DFT results

Calculations on PbMgSe2 (space group R-3m) with PBEsol yield an entropy (298.15 K) of 167.96 J/(mol K).

With PBEsol, we obtain for In2NP (space group R3m) an entropy (298.15 K) of 114.92 J/(mol K).

With PBEsol, we obtain for NiAs-type RhTe an entropy (298.15 K) of 80.44 J/(mol K).

Calculations on MgGeN2 (space group R3m) with PET-OMAD-S (machine-learned potential) yield an entropy (298.15 K) of 60.92 J/(mol K).

Calculations on rutile GeO2 (space group P42/mnm) with PET-OMAD-S (machine-learned potential) yield an entropy (298.15 K) of 43.35 J/(mol K). When it is measured, the standard entropy is 40 J/(mol K) (tetragonal, 298 K).

Calculations on RbBiS2 (space group R-3m) with PET-OMAD-S (machine-learned potential) yield an entropy (298.15 K) of 163.32 J/(mol K).

Calculations on ScCu2 (space group I4/mmm) with PBEsol yield an entropy (298.15 K) of 101.07 J/(mol K).

Calculations on Zn2SSe (space group P3m1) with PBEsol yield an entropy (298.15 K) of 132.12 J/(mol K).